1. cubic BaF2 (Fm-3m): DD-RSH-CAM with spin-orbit coupling computed smallest vertical gap relative to the band gap Eg, both from DD-RSH-CAM 0.10 eV
2. SrLaZrTaO₄N₂ (P2₁): DD-RSH-CAM with spin-orbit coupling computed smallest vertical gap relative to the band gap Eg, both from DD-RSH-CAM 0.02 eV
3. BeB₄S₇ (C2): DD-RSH-CAM computed smallest vertical gap relative to the band gap Eg, both from DD-RSH-CAM 0.24 eV
4. Cs₂Se₅ (P2₁2₁2₁): DD-RSH-CAM with spin-orbit coupling computed smallest vertical gap relative to the band gap Eg, both from DD-RSH-CAM 0.02 eV
5. alpha-Al₂S₃: DD-RSH-CAM computed smallest vertical gap relative to the band gap Eg, both from DD-RSH-CAM 0.00 eV
6. Ge₅S₁₈ (P2): DD-RSH-CAM with spin-orbit coupling computed smallest vertical gap relative to the band gap Eg, both from DD-RSH-CAM 0.07 eV
7. KTaO₃ (R3̄): DD-RSH-CAM with spin-orbit coupling computed smallest vertical gap relative to the band gap Eg, both from DD-RSH-CAM 0.14 eV
8. GeSi₅ (I4̄m2): DD-RSH-CAM with spin-orbit coupling computed smallest vertical gap relative to the band gap Eg, both from DD-RSH-CAM 0.08 eV
9. wurtzite MgTe: DD-RSH-CAM with spin-orbit coupling computed smallest vertical gap relative to the band gap Eg, both from DD-RSH-CAM 0.00 eV
10. Al₂CS (I4̄2d): DD-RSH-CAM computed smallest vertical gap relative to the band gap Eg, both from DD-RSH-CAM 0.00 eV